First-principles data

r2SCAN run on Ag1 Pd3 (Imm2, #44) finished: volume of the unit cell = 124.0 Å³, number of formula units Z = 2
LDA run on Ag3 Cu1 Se6 Si2 (P1, #1) finished: volume of the unit cell = 269.6 Å³, number of atoms in the cell = 12